According to HSE06, GeSe2 (space group No. 122) has a calculated band gap of 2.6 eV. When GeSe2 (amorphous) is measured, the optical gap is 2.1 eV (298 K).
At the TPSS level, Ni4Ru2PtIrSi4 (space group No. 107) shows a calculated band gap of 0.0 eV.